Simulation summary

We ran r²SCAN on LiCuAlGaSe₄ (space group No. 39) and found that its effective mass of electrons is 0.18 mₑ.
When Ni5O8 (space group R-3m) is calculated with r2SCAN+U, the effective mass of electrons is 1.20 mₑ.
When AgNaIn₂Te₄ (space group No. 121) is calculated with PBEsol (remark: doubtful: the gap is so narrow that the bands may be inverted), the effective mass of electrons is 0.05 mₑ.
We ran r2SCAN+D3(BJ) on GeIBr₂ (space group No. 12) and found that its effective mass of electrons is 1.20 mₑ.
We ran HSE06+SOC on PdSe (space group No. 84) and found that its effective mass of electrons is 0.38 mₑ.
When CaGe(BO₃)₂ (space group No. 148) is calculated with r²SCAN, the effective mass of electrons is 1.30 mₑ.
When C6H16Br4N2Pb (space group P21/c) is calculated with r2SCAN+rVV10, the effective mass of electrons is 0.51 mₑ.
We ran r²SCAN on CdMnPoO6 (space group P-31c) and found that its effective mass of electrons is 0.57 mₑ.
We ran r²SCAN on Y4O(NO3)(OH)9 (space group P21) and found that its effective mass of electrons is 46.00 mₑ.
When LiErW₂O₈ (space group No. 13) is calculated with r²SCAN, the effective mass of electrons is 5.10 mₑ.
We ran PBEsol on Mg7Se6Te (space group R3m) and found that its effective mass of electrons is 0.18 mₑ.
We ran EV93 on Mg₄S₂I₃Br (space group No. 8) (remark: doubtful) and found that its effective mass of electrons is 0.46 mₑ.
When EuBrCl (space group No. 62) is calculated with r2SCAN+rVV10, the effective mass of electrons is 0.62 mₑ.
When BaCaPb (space group Pnma) is calculated with PBEsol (remark: doubtful: the gap is so narrow that the bands may be inverted), the effective mass of electrons is 0.12 mₑ.
We ran r2SCAN+U+rVV10 on RaMnCl5 (space group Cc) and found that its effective mass of electrons is 4.10 mₑ.
When CuZnHgBSe₄ (space group No. 82) (-1% uniaxial strain along [100]) is calculated with HSE06, the effective mass of electrons is 0.13 mₑ.
We ran HSE06 on Mg₃Zn₃S₂Se₄ (space group No. 156) (at 1 GPa) and found that its effective mass of electrons is 0.18 mₑ.
When AgHg₂I₅ (space group No. 1) is calculated with PBEsol, the effective mass of electrons is 0.29 mₑ.
When TlBiS₂ (space group No. 166) is calculated with r2SCAN+rVV10, the effective mass of electrons is 0.20 mₑ.
When Ba4SiBr4 (space group C2/m) is calculated with r2SCAN, without spin-orbit coupling, over all directions, the effective mass of electrons is 0.64 mₑ.
We ran r2SCAN+U+rVV10 on Tl₃Mn₂Cl₇ (space group No. 139) and found that its effective mass of electrons is 0.64 mₑ.
We ran r2SCAN+rVV10 on KTl₃U₂Te₆ (space group No. 12) and found that its effective mass of electrons is 5.60 mₑ.
When Zn₃In₂S₆ (space group No. 156) is calculated with r2SCAN+rVV10, the effective mass of electrons is 0.20 mₑ.
We ran r²SCAN on AgMg(CO₃)₂ (space group No. 2) and found that its effective mass of electrons is 9.60 mₑ.
We ran HISS+SOC on Sn2Hg2ZnS5 (space group R3m) and found that its effective mass of electrons is 0.79 mₑ.
When KHf2N3 (space group P-3m1) is calculated with r²SCAN, the effective mass of electrons is 0.55 mₑ.
When Y₂Zr₂O₅S₂ (space group No. 139) is calculated with r²SCAN, the effective mass of electrons is 0.80 mₑ.
We ran PBEsol on LaSnO₂Br (space group No. 107) and found that its effective mass of electrons is 0.46 mₑ.
When Sr₃Al₂O₆ (space group No. 139) is calculated with r²SCAN, the effective mass of electrons is 0.68 mₑ.
We ran r²SCAN on CuZrPO₅ (space group No. 15) (remark: doubtful) and found that its effective mass of electrons is 1.49 mₑ.
When Ag₃VTe₄ (space group No. 215) is calculated with r2SCAN+rVV10, the effective mass of electrons is 3.80 mₑ.
We ran r2SCAN+rVV10 on Rb₂CuMnSe₄ (space group No. 70) and found that its effective mass of electrons is 0.89 mₑ.